DFT results

r2SCAN + spin-orbit coupling run on Cu4CdZnSn2S8 (No. 111) (remark: The undoped crystal's own electrons and holes change the coefficient by 10 μV/K or more up to 10¹⁹ per cm³ at 600 K and up to 10²⁰ at 900 K, and the second set's often at heavier doping and lower temperature too. Those values, of which some even have their sign reversed, hang on the gap, and on giving electrons and holes the same relaxation time. r2SCAN usually makes a gap too narrow. HSE06 gives these bands a gap of 1.13 eV) finished: undoped conductivity over relaxation time (300 K) = 0.0051 ×10¹⁸ per Ω m s, undoped conductivity over relaxation time (600 K) = 0.25 ×10¹⁸ per Ω m s, undoped conductivity over relaxation time (900 K) = 1.1 ×10¹⁸ per Ω m s
HSE06 + spin-orbit coupling run on HgGeS (No. 156) finished: undoped conductivity over relaxation time (600 K) = 0.0027 ×10¹⁸ per Ω m s, undoped conductivity over relaxation time (900 K) = 0.097 ×10¹⁸ per Ω m s
r2SCAN + spin-orbit coupling run on ordered Mg0.25Cd0.75Te (No. 38) finished: undoped conductivity over relaxation time (a, 900 K) = 0.0013 ×10¹⁸ per Ω m s, undoped conductivity over relaxation time (b, 900 K) = 0.0012 ×10¹⁸ per Ω m s, undoped conductivity over relaxation time (c, 900 K) = 0.0012 ×10¹⁸ per Ω m s
r2SCAN + spin-orbit coupling run on AgBiP2S6 (P-1) (remark: The undoped crystal's own electrons and holes change the coefficient by 10 μV/K or more up to 10¹⁸ per cm³ at 900 K, and the second set's often at heavier doping and lower temperature too. Those values hang on the gap, and on giving electrons and holes the same relaxation time. r2SCAN usually makes a gap too narrow. HSE06 gives these bands a gap of 1.56 eV) finished: undoped conductivity over relaxation time (600 K) = 0.00023 ×10¹⁸ per Ω m s, undoped conductivity over relaxation time (900 K) = 0.010 ×10¹⁸ per Ω m s
HSE06 + spin-orbit coupling run on Mg2Ge2As3P (C2) finished: undoped conductivity over relaxation time (900 K) = 8.3e-05 ×10¹⁸ per Ω m s
HSE06 + spin-orbit coupling run on La2ZrS5 (No. 62) finished: undoped conductivity over relaxation time (a, 900 K) = 2.6e-05 ×10¹⁸ per Ω m s, undoped conductivity over relaxation time (b, 900 K) = 4.4e-05 ×10¹⁸ per Ω m s, undoped conductivity over relaxation time (c, 900 K) = 4e-05 ×10¹⁸ per Ω m s
r2SCAN + spin-orbit coupling run on MgTiNi2Sb2 (No. 122) (remark: The undoped crystal's own electrons and holes change the coefficient by 10 μV/K or more up to 10¹⁹ per cm³ at 600 K and up to 10²⁰ at 900 K, and the second set's often at heavier doping and lower temperature too. Those values hang on the gap, and on giving electrons and holes the same relaxation time. HSE06 gives these bands a gap of 0.54 eV) finished: undoped conductivity over relaxation time (300 K) = 0.00050 ×10¹⁸ per Ω m s, undoped conductivity over relaxation time (600 K) = 0.11 ×10¹⁸ per Ω m s, undoped conductivity over relaxation time (900 K) = 0.96 ×10¹⁸ per Ω m s